Calculated properties

[r²SCAN+rVV10] PdScTe3 [Cmcm]: unit cell volume = 574.2 Å³, number of formula units Z = 4
[DFT-r2SCAN] MgPd [P4/mmm, #123]: unit cell volume = 31.38 Å³, number of atoms in the cell = 2, volume per atom = 15.69 Å³
[SevenNet-0 (machine-learned potential)] Si2GeO6 [C222, #21]: unit cell volume = 268.1 Å³, number of formula units Z = 2, volume per atom = 14.89 Å³
[WC] RbKPb2S3 [Cm, #8]: unit cell volume (14 atoms) = 457.4 Å³